cubic MgAgZn4 (F-43m) | DFT (r2SCAN) | states at the Fermi level: 0.24 per eV per atom
orthorhombic Ag2GeSeS2 (Cmc21), (100) surface, atoms: as cut | r2SCAN+rVV10 | surface semilocal ionisation energy: 5.04 eV | surface semilocal electron affinity: 4.14 eV
tetragonal Ag2CdSiS4 (I-42m) | DFT (r2SCAN) | rms displacement along one axis (Cd, 0 K): 4.8 pm | rms displacement along one axis (Cd, 300 K): 14.1 pm
a-Zr26Si7.3O66.7 | r2SCAN+rVV10 (remark: a learned potential made the glass) | density: 4.811 g/cm³ | Young's modulus: 122.451 GPa | mean coordination of the cations: 5.850 | mean bond length: 2.052 Å | formation energy: -3.490 eV/atom
monoclinic In2C3N6 (C2/m) | B3LYP | computed smallest direct gap: 3.226 eV
monoclinic Ba2CrF6 (P21/c) | r2SCAN+U shifted to the HSE06 gap | onset of direct absorption at 1 per μm: 5.70 eV | computed onset above band gap: 1.26 eV | onset of direct absorption at 10 per μm: 8.77 eV | direct absorption at 589 nm: 0.00 per μm | efficiency of an ideal solar cell 0.5 μm thick by direct absorption: 0.0 %
tetragonal K2MgSiTe4 (I-42m) | an optimally tuned hybrid (PBE-based) | tuned share of exact exchange at short range: 37.7 % | spread of the Wannier function that it's tuned on: 2.91 Å²
MnFeAl12 (Amm2), Fe 2p core level, reference: LaFePO, in space group 129 | DFT (r2SCAN) | binding energy from the Fermi level: 706.97 eV | binding energy shift: 0.17 eV | initial state part of the shift: 0.09 eV | screening part of the shift: 0.08 eV
triclinic AgPd2AuF8 (P-1) | r2SCAN+rVV10 | Neel temperature: 60 K | mean field temperature: 84 K | Curie Weiss temperature: 6.1 K | magnon bandwidth: 69 meV | fastest magnon speed: 25 km/s | slowest magnon speed: 5.2 km/s
tetragonal Cr6MnFe (P4/mmm) | DFT (r2SCAN) | volume: 12.8 Å³ per atom
Na5MnS4 (Pmmn) | DFT (r2SCAN) | electron density of states mass: 2.5 m_e | effective density of conduction states at 300 K: 9.7e+19 per cm³ | distance to the next conduction band of its spin: 0.00 eV | distance to the conduction bottom of the other spin: 1.92 eV | hole mass: 2.1 m_e | hole density of states mass: 2.6 m_e
rhombohedral Cs3MnWO8 (R3m), temperature: 300 | Boltzmann equation in PET-MAD, on a structure that the potential relaxed and DFT didn't | mean width of the phonons, as a share of their frequency, at 300 K by the Boltzmann equation in a learned potential: 42.69 %
monoclinic Co2Ni6Ir (C2/m) | r2SCAN+SOC | spin magnetisation: 1.07 T
monoclinic KTlTeSe4 (Cm) | r2SCAN+rVV10 | hole mass (at 9° from c): 0.55 m_e | hole mass (along b): 0.65 m_e | hole mass (at 9° from the normal to the bc plane): 1.3 m_e
monoclinic Mg2Zn2SnPbO8 (C2/m), on the lattice of Mg2Zn2SnGeO8 | DFT (PBEsol) | computed band gap: 1.65 eV
C16H11FO4 (P-1) | r2SCAN+rVV10 shifted to the HSE06 gap | refractive index at long wavelengths: 1.85 | electronic permittivity: 3.41 | refractive index at 589 nm: 1.95 | birefringence at long wavelengths: 0.421 | birefringence at 589 nm: 0.573 | Abbe number: 7.4